RhGa deposited on AlGaAs2(001) | r²SCAN with HSE06 band edges (remark: this method failed its lab check) | n-type Schottky barrier height 0.87 eV | p-type Schottky barrier height 0.87 eV
fcc Al(111)/monoclinic SrGeO3(10-1) Schottky contact | r²SCAN+rVV10 with HSE06 band edges (remark: this method failed a lab check: a barrier's change between two metals on one substrate) | n-type Schottky barrier height 0.516 eV | p-type Schottky barrier height 4.75 eV
Pd deposited on H-terminated diamond(110) | r²SCAN with HSE06 band edges (remark: this method failed its lab check) | n-type Schottky barrier height 4.84 eV | p-type Schottky barrier height 0.46 eV
hexagonal Zr(10-11)/tetragonal YPO4(110) Schottky contact | r²SCAN+rVV10 with HSE06 band edges (remark: this method failed a lab check: a barrier's change between two metals on one substrate) | n-type Schottky barrier height 2.29 eV | p-type Schottky barrier height 5.58 eV
W(110) on a tetragonal zirconia-type ZrO2(101) substrate | r²SCAN+rVV10 with HSE06 band edges | n-type Schottky barrier height 1.67 eV
VPd2 deposited on α-Ga2O3(11-20) | r²SCAN with HSE06 band edges (remark: this method failed its lab check) | n-type Schottky barrier height 0.81 eV | p-type Schottky barrier height 3.82 eV
amorphous Si0.8Ca0.2O1.8 on 4H-SiC | r²SCAN with hybrid band edges (remark: a learned potential made the glass; this method failed a lab check: barrier for electrons) | barrier height for electrons going from 4H-SiC to Si0.8Ca0.2O1.8 2.667 eV
GaN covered by a-Ba2Ta2O7 | r²SCAN with hybrid band edges (remark: a learned potential made the glass; this method failed a lab check: barrier for electrons) | barrier height for electrons going from GaN to Ba2Ta2O7 1.898 eV